First-principles data

Ba₂ScGeO₆ (space group Fm-3m) / DFT-r2SCAN / average Bader charge of Ba 1.57 e / average Bader charge of Sc 2.08 e / average Bader charge of Ge 2.52 e / average Bader charge of O -1.29 e